crystal & space group & case & functional & remark & result \\
\hline
rhombohedral potassium niobium oxide & R3m & at 6 GPa & WC & - & effective mass of electrons 0.52 m_0 \\
Cd4Se3S & P-43m & - & MS2 & doubtful: it includes the strain energy of another functional's geometry & formation energy referenced to the F-43m phases of CdS and CdSe 4.963 meV per atom \\
ytterbium indium fluoride Yb3InF & Pm-3m & - & DFT (r2SCAN) & - & G 34 GPa; elastic modulus 82 GPa \\
Li3IrAl2 intermetallic & P4/mmm & - & DFT (r2SCAN) & - & highest Γ-point phonon frequency without LO–TO splitting 383 cm⁻¹; lowest optical phonon frequency 130 cm⁻¹; RMS phonon frequency 239 cm⁻¹ \\